Task: estimate the WC result for tetragonal SnCdNaKS4 (I-4) (I-4 configuration, 33% heteroatomic pairs) (remark: doubtful: it includes the strain energy of another functional's geometry).
Answer: total energy minus that of the I-4 configuration in which 100% of pairs are unlike 117.0 meV per atom